{"formula": "CdAg2SiSe4", "sg": "I-42m, No. 121", "xc": "r²SCANh", "static dielectric constant": 10}